Calculated properties

Crystal & Symmetry & System & Theory & Outward shift δz of outer Ca atoms with respect to mid-slab [Å] \\
\hline
calcium stannate (CaSnO$_{3}$) & R-3, no. 148 & (0001)-oriented surface, top layer Ca, then 3 O & DFT (r2SCAN) & -0.31 \\